HfSiO4 (I41/amd), La on Hf's site next to a vacancy of O; DFT-r2SCAN; E_b for (La_Hf-V_O)^+ formed from La_Hf^- + V_O^2+ (energy cost of separating the pair): 1.46 eV; E_b for (La_Hf-V_O)^- formed from La_Hf^- + V_O^0 (energy cost of separating the pair): 0.69 eV; E_b for (La_Hf-V_O)^2- formed from La_Hf^- + V_O^- (energy cost of separating the pair): 0.53 eV; E_b for (La_Hf-V_O)^3- formed from La_Hf^- + V_O^2- (energy cost of separating the pair): -0.34 eV
4H-SiC (P63mc, #186), nearest-neighbor C_Si–V_Si pair; DFT-HSE06 (remark: C_Si–v_Si can rearrange into a lower defect; v_Si can rearrange into a lower defect); E_b for E_F at midgap (energy cost of separating the pair): 0.29 eV; E_b for neutral pair from neutral constituents (energy cost of separating the pair): 0.41 eV
ordered Hf0.5Zr0.5O2 (Pc, #7), nearest-neighbor Sr_Hf–Ti_Hf pair, ordered arrangement of the alloy atoms; DFT-HSE06 (remark: the host may rearrange around Sr_Hf–Ti_Hf(+1); a lower state of Sr_Hf–Ti_Hf(+1) may be missing; the host may rearrange around Sr_Hf(+2); the host may rearrange around Ti_Hf(+2)); E_b for Fermi level at the host's own trapped hole's level (energy cost of separating the pair): 0.18 eV
baddeleyite-type HfO2, nearest-neighbor S_O–Ta_Hf pair; DFT-r2SCAN (remark: the host may rearrange around S_O–Ta_Hf(+7); S_O–Ta_Hf(+7) may not be converged; the host may rearrange around S_O(+6); S_O(+6) may not be converged; a level of S_O–Ta_Hf may be missing); E_b for (S_O-Ta_Hf)^7+ formed from S_O^6+ + Ta_Hf^+ (energy cost of separating the pair): -1.15 eV
BN (F-43m), C on B's site next to C on N's site; DFT-HSE06; E_b for E_F at the VBM (energy cost of separating the pair): 0.85 eV; E_b for E_F at midgap (energy cost of separating the pair): 2.07 eV; E_b for E_F at the CBM (energy cost of separating the pair): 0.77 eV; E_b for neutral pair from neutral constituents (energy cost of separating the pair): 6.34 eV
monoclinic Ga2O3, nearest-neighbor Hf_Ga–Sn_Ga pair; DFT-HSE06; E_b for (Hf_Ga-Sn_Ga)^2+ formed from Hf_Ga^+ + Sn_Ga^+ (energy cost of separating the pair): -0.43 eV
ZnO, nearest-neighbor Cl_O–F_O pair; PBE0; E_b for (Cl_O-F_O)^2+ formed from Cl_O^+ + F_O^+ (energy cost of separating the pair): -0.45 eV
α-quartz GeO2 (P3121), Al on Ge's site next to Al on Ge's site; DFT-HSE06 (remark: the host may rearrange around Al_Ge–Al_Ge(+1); a lower state of Al_Ge–Al_Ge(+1) may be missing); E_b for Fermi level at the host's own trapped hole's level (energy cost of separating the pair): 1.11 eV
InP, nearest-neighbor Mg_In–V_P pair; DFT-HSE06; E_b for (Mg_In-V_P)^2+ formed from Mg_In^- + V_P^3+ (energy cost of separating the pair): 1.02 eV; E_b for (Mg_In-V_P)^0 formed from Mg_In^- + V_P^+ (energy cost of separating the pair): 0.59 eV
InGaZnO4 (P2/m, #10), nearest-neighbor Sn_In–H_i pair, ordered arrangement of the alloy atoms; DFT-HSE06; E_b for (Sn_In-H_i)^2+ formed from Sn_In^+ + H_i^+ (energy cost of separating the pair): -0.41 eV
monoclinic ZrO2, nearest-neighbor La_Zr–La_Zr pair; DFT-HSE06 (remark: the host may rearrange around La_Zr–La_Zr(0)); E_b for neutral pair from neutral constituents (energy cost of separating the pair): 0.85 eV
GaAs, nearest-neighbor Si_Ga–Si_Ga pair; DFT-r2SCAN; E_b for (Si_Ga-Si_Ga)^2+ formed from Si_Ga^+ + Si_Ga^+ (energy cost of separating the pair): -0.30 eV
α-Al2O3 (R-3c), Ga on Al's site next to a vacancy of O; PBE0; E_b for (Ga_Al-V_O)^2+ formed from Ga_Al^0 + V_O^2+ (energy cost of separating the pair): 0.23 eV; E_b for (Ga_Al-V_O)^0 formed from Ga_Al^0 + V_O^0 (energy cost of separating the pair): 1.29 eV; E_b for (Ga_Al-V_O)^- formed from Ga_Al^- + V_O^0 (energy cost of separating the pair): 1.92 eV
quartz (SiO2) (P3221, #154), nearest-neighbor C_O–Mg_Si pair; DFT-HSE06 (remark: C_O–Mg_Si(+2) has rearranged away from the named sites; C_O–Mg_Si(+2) may not be converged; the host may rearrange around Mg_Si(0)); E_b for (C_O-Mg_Si)^2+ formed from C_O^2+ + Mg_Si^0 (energy cost of separating the pair): 8.68 eV
A-La2O3, nearest-neighbor Zr_La–H_i pair; DFT-HSE06; E_b for (Zr_La-H_i)^2+ formed from Zr_La^+ + H_i^+ (energy cost of separating the pair): 0.43 eV; E_b for (Zr_La-H_i)^0 formed from Zr_La^+ + H_i^- (energy cost of separating the pair): 0.40 eV; E_b for (Zr_La-H_i)^2- formed from Zr_La^- + H_i^- (energy cost of separating the pair): 0.20 eV
diamond cubic Si (Fd-3m), Au on Si's site next to Se on Si's site; DFT-HSE06; E_b for E_F at the VBM (energy cost of separating the pair): 0.91 eV; E_b for E_F at midgap (energy cost of separating the pair): 1.67 eV; E_b for E_F at the CBM (energy cost of separating the pair): 1.72 eV; E_b for neutral pair from neutral constituents (energy cost of separating the pair): 2.00 eV
wurtzite GaN (P63mc), C on Ga's site next to O on N's site; DFT-r2SCAN; E_b for (C_Ga-O_N)^2+ formed from C_Ga^+ + O_N^+ (energy cost of separating the pair): 0.66 eV
wurtzite AlN (P63mc), Ca on Al's site next to Li on Al's site; DFT-HSE06 (remark: the host may rearrange around Ca_Al–Li_Al(+2)); E_b for (Ca_Al-Li_Al)^2+ formed from Ca_Al^+ + Li_Al^+ (energy cost of separating the pair): 0.93 eV